Simulation summary

HSE06 predicts that Ca2Al2Ge2Te [R-3m, No. 166] has a computed energy gap of 0.24 eV.
r2SCAN+rVV10 predicts that P63/mcm Mn5Ge3(0001) on Fd-3m Bi2Ru2O7(111) has a work per unit area to separate the interface into two free surfaces of 2.58 J/m2, a smallest cross-interface atomic separation of 1.83 Å and a contact potential V_c of -0.921 eV.
r2SCAN with spin–orbit coupling predicts that Rb2MnBr6 [Fm-3m] has a magnetic anisotropy constant K of 0.023 MJ/m³.
HSE06 gives Na2PtSe2 [Cmc21, No. 36] (uniaxial strain ε = -1.2% along [010]) a softest optical mode frequency at q = 0 (negative if unstable) of 18.83 cm⁻¹.
r2SCAN+rVV10 gives YSbSe3 [P21/m, No. 11] (at T = 300 K) an intragrain lattice thermal conductivity along a for a grain size of 100 nm of 1.9 W/(m·K), an intragranular κ_lat along the b axis (grain size 100 nm) of 3.9 W/(m·K) and a lattice contribution to the thermal conductivity along c within one grain of size 100 nm of 0.42 W/(m·K).
r2SCAN+rVV10 gives LaZn (111) [Pm-3m] grown on ruthenium (0001) [P63/mmc] a work per unit area to separate the interface into two free surfaces of 3.55 J/m2, a smallest cross-interface atomic separation of 2.56 Å and a contact potential V_c of -1.76 eV.
r²SCAN predicts that VCu5Zn4 [P4/mmm] has a number of electrons in occupied 3d states per V atom of 4.0, an occupied V 3d band center relative to the Fermi level of -1.54 eV, a number of electrons in occupied 3d states per Cu atom of 9.8, an occupied Cu 3d band center relative to the Fermi level of -3.40 eV, a number of electrons in occupied 3d states per Zn atom of 10 and an occupied Zn 3d band center relative to the Fermi level of -7.76 eV.
r²SCAN predicts that CoIr4 [I4/m] has a logarithmic derivative of the magnetic moment with respect to volume of 1.24 and a bulk modulus of 331 GPa.
HSE06 gives MnGeO4 [Cmmm, No. 65] a computed minimum direct band gap of 2.16 eV.
r2SCAN+U predicts that Fe2(HPO3)3 (iron(III) phosphite) [P63/m, No. 176] (at T = 300 K) has an upper cut-off frequency enclosing 50% of the integrated spectral thermal conductivity κ(ω) of 53 cm⁻¹.
HSE06 predicts that CV2 [Pbcn, No. 60] (P = 10 GPa) has a N(E) within ~0.4 eV of E_F of 0.327 states/eV per atom.
r2SCAN+rVV10 predicts that Pnma SrCaSi(001) on F-43m BAs(110) has a work per unit area to separate the interface into two free surfaces of 1.03 J/m2, a smallest cross-interface atomic separation of 2.28 Å and an interface dipole barrier of -2.44 eV.
PBEsol gives Cs4ZnSb2 [R-3m, No. 166] a Debye temperature from elastic wave velocities of 97.86 K.
r²SCAN gives Ba3Pu4O12 [Im-3, No. 204] a net magnetization of 0.00 Bohr magnetons per atom.
r2SCAN+U predicts that SrAgCrF6 [P21/c, No. 14] has an average net Bader charge per Ag atom of 0.80 e, an average net Bader charge per Sr atom of 1.76 e, an average net Bader charge per Cr atom of 2.05 e and an average net Bader charge per F atom of -0.77 e.
HSE06 gives a Ge–O defect pair (Ge_La–O_i) in A-type lanthanum oxide a pairing energy (energy released on pairing) for Fermi level in the middle of the gap of 1.18 eV and a pairing energy (energy released on pairing) for neutral defects of 1.84 eV.
PBEsol gives GeAs2 (germanium diarsenide) [Pa-3, No. 205] a bulk modulus of 69 GPa.
r²SCAN predicts that ScAu3 [I4/mmm, No. 139] has a cell volume per atom of 18.0 Å³ per atom.
r²SCAN gives Sm2Pd2In [P4/mbm, No. 127] a real part of the dielectric constant at a wavelength of 633 nm of -0.93 and an ε_2 at 633 nm of 15.
r²SCAN gives BiNiSe [Pmn21, No. 31] a bulk modulus of 82 GPa.
r²SCAN gives VIr3Al2 [P4/mmm, No. 123] a largest spin magnetic moment in an atom-centered sphere of 0.85 μB.
r²SCAN predicts that DyZnIn [P63/mmc, No. 194] has a number of electrons in occupied 5d states per Dy atom of 2.3, an occupied Dy 5d band center relative to the Fermi level of -1.99 eV, a number of electrons in occupied 3d states per Zn atom of 9.9, an occupied Zn 3d band center relative to the Fermi level of -7.42 eV, a number of electrons in occupied 5s states per In atom of 1.3 and an occupied In 5s band center relative to the Fermi level of -6.03 eV.
r²SCAN gives Zr3As2P [P-3m1] an electronic density of states at the Fermi level N(E_F) of 0.49 per eV per atom.
r2SCAN and r2SCAN+rVV10 gives CdBeTe2 [Pmc21, No. 26] a highest longitudinal-optic (LO) polar mode frequency of 478 cm⁻¹.